Computed values

RbCsTe3 [Cmc21, #36]
functional: DFT-PBEsol
volume of the unit cell: 817.2 Å³
number of atoms in the cell: 20
volume per atom: 40.86 Å³